Computed values

r²SCAN gives orthorhombic Y<sub>4</sub>AuS<sub>2</sub> (#63) a volume of the unit cell (Z = 4) of 677.0 Å³ and a volume per atom of 24.18 Å³.
r²SCAN gives monoclinic SbO<sub>2</sub>F (#15) a volume of the unit cell of 201.3 Å³, a number of formula units Z of 4 and a volume per atom of 12.58 Å³.
SevenNet-l3i5 (machine-learned potential) predicts that tetragonal Y<sub>4</sub>Ni<sub>2</sub>AlGa (#123) has a volume of the unit cell of 170.8 Å³ and a number of formula units Z of 1.
r²SCAN gives monoclinic BaRh<sub>2</sub>As<sub>2</sub> (#15) a volume of the unit cell (20 atoms) of 442.2 Å³.
PBEsol predicts that tetragonal Cs<sub>2</sub>SnCl<sub>6</sub> (#139) has a volume of the unit cell (Z = 2) of 556.1 Å³.
PBE+D3 gives cubic YB<sub>6</sub> (#221) a volume of the unit cell (Z = 1) of 67.27 Å³.
r²SCAN gives cubic GdTlFr2F6 (Fm-3m) a volume of the unit cell (40 atoms) of 933.2 Å³.
r2SCAN+SOC predicts that trigonal Be<sub>3</sub>HgS<sub>3</sub>Se (#156) has a volume of the unit cell of 140.5 Å³ and a number of atoms in the cell of 8.
PBEsol gives C15 YNi<sub>2</sub> a volume of the unit cell of 353.1 Å³ and a number of formula units Z of 8.
OFR2 gives tetragonal RuSi (#129) a volume of the unit cell of 52.42 Å³ and a number of atoms in the cell of 4.
PET-OMat-S+D3(BJ) (machine-learned potential) gives monoclinic ZrSnO<sub>4</sub> (#12) a volume of the unit cell of 352.8 Å³ and a number of atoms in the cell of 24.
Stillinger-Weber (force field) predicts that rhombohedral Cd<sub>5</sub>SSe<sub>2</sub>Te<sub>2</sub> (#160) has a volume of the unit cell (hexagonal axes, 30 atoms) of 883.8 Å³.
PBE predicts that α-As has a volume of the unit cell (hexagonal axes) of 135.6 Å³ and a number of atoms in the cell of 6.
r²SCAN predicts that tetragonal BaTi<sub>2</sub>Bi<sub>2</sub> (#139) has a volume of the unit cell of 299.5 Å³, a number of formula units Z of 2 and a volume per atom of 29.95 Å³.
BLYP predicts that orthorhombic-II ZrO<sub>2</sub> has a volume of the unit cell of 128.7 Å³ and a number of atoms in the cell of 12.
r²SCAN predicts that tetragonal MoN<sub>9</sub> (#87) has a volume of the unit cell of 338.2 Å³ and a number of atoms in the cell of 20.